{"compound": "SrZnS2O8", "space_group": "P-3", "method": "LDA", "remark": "doubtful: it includes the strain energy of another functional's geometry", "ΔH_f [eV atom⁻¹]": -2.16}
{"compound": "CsRbPdSe2", "space_group": "C2/m", "method": "BEEF-vdW", "ΔH_f [eV atom⁻¹]": -0.91}
{"compound": "LiSr4Mo3O12", "space_group": "Im-3m", "method": "r2SCAN+U", "ΔH_f [eV atom⁻¹]": -2.65}
{"compound": "Mn2FeNi3", "space_group": "P4/mmm", "method": "mBEEF", "remark": "doubtful: it includes the strain energy of another functional's geometry", "ΔH_f [eV atom⁻¹]": 0.00}
{"compound": "Ta4CuAg2", "space_group": "Cmmm", "method": "PET-OMat-S (machine-learned potential)", "ΔH_f [eV atom⁻¹]": 0.27}
{"compound": "La3YSc4S12", "space_group": "Pm", "method": "vdW-DF2", "remark": "doubtful: it includes the strain energy of another functional's geometry", "ΔH_f [eV atom⁻¹]": -2.37}
{"compound": "HfZnAsN", "space_group": "Pmmn", "method": "r²SCAN", "ΔH_f [eV atom⁻¹]": -1.06}
{"compound": "HfZrCN", "space_group": "P4/nmm", "method": "r²SCAN", "ΔH_f [eV atom⁻¹]": -1.56}
{"compound": "CoGa5(BO3)6", "space_group": "P321", "method": "r²SCAN", "ΔH_f [eV atom⁻¹]": -2.27}
{"compound": "ScMgCd2", "space_group": "Fm-3m", "method": "r²SCAN", "ΔH_f [eV atom⁻¹]": -0.28}
{"compound": "LiEuPd2As2", "space_group": "P-3m1", "method": "r²SCAN", "ΔH_f [eV atom⁻¹]": -0.90}
{"compound": "TaSi", "space_group": "Pnma", "method": "r²SCAN", "ΔH_f [eV atom⁻¹]": -0.52}
{"compound": "α-Hg2MoO4", "space_group": "C2/c", "method": "r2SCAN+rVV10", "ΔH_f [eV atom⁻¹]": -1.40}
{"compound": "Bi3Sb3Te8", "space_group": "C2/m", "method": "GGA-PBEsol", "ΔH_f [eV atom⁻¹]": -0.11}
{"compound": "Be2B2O5", "space_group": "C2", "method": "r²SCAN", "ΔH_f [eV atom⁻¹]": -2.66}
{"compound": "C4H8MgN2O8S", "space_group": "P-1", "method": "r2SCAN+rVV10", "ΔH_f [eV atom⁻¹]": -1.00}
{"compound": "Pd6SnSb", "space_group": "P4/mmm", "method": "r²SCAN", "ΔH_f [eV atom⁻¹]": -0.43}
{"compound": "HfSn3", "space_group": "Pmma", "method": "r²SCAN", "ΔH_f [eV atom⁻¹]": -0.04}
{"compound": "Ti6PdZn", "space_group": "Pm-3", "method": "r2SCAN+rVV10", "ΔH_f [eV atom⁻¹]": -0.23}
{"compound": "ScZrRuFe", "space_group": "F-43m", "method": "r²SCAN", "ΔH_f [eV atom⁻¹]": -0.31}
{"compound": "Au5Ga2SnPb", "space_group": "Cm", "method": "HSE", "ΔH_f [eV atom⁻¹]": -0.12}
{"compound": "ZrNbC2", "space_group": "R-3m", "method": "r2SCAN+rVV10", "ΔH_f [eV atom⁻¹]": -0.88}
{"compound": "SiGe8C", "space_group": "R3m", "method": "SCAN+rVV10", "ΔH_f [eV atom⁻¹]": 0.28}
{"compound": "YScAsSe", "space_group": "R3m", "method": "r²SCAN", "ΔH_f [eV atom⁻¹]": -1.79}